Simulation summary

Compound  Space group  Functional  Remark  Result
Pt2Pd2GeSi3  Pm  PET-OMat-S (machine-learned potential)  -  volume of the unit cell (8 atoms) 124.9 Å³
C8H20AsLiO4  #15  rVV10  doubtful: two programs disagree under rVV10  unit-cell volume (136 atoms) 1216 Å³
CsMgP  #129  r2SCAN+D4  -  volume of the unit cell (Z = 2) 173.3 Å³; volume per atom 28.88 Å³
L11 PtAg  R-3m  DFT (PBE)  -  cell volume V (hexagonal axes, Z = 3) 98.36 Å³; volume per atom 16.39 Å³